First-principles data

Formula & Space group & Method & Formation energy from the elements [eV/atom] \\
\hline
RbEu2I5 & P21/c & r2SCAN+rVV10 & -1.85 \\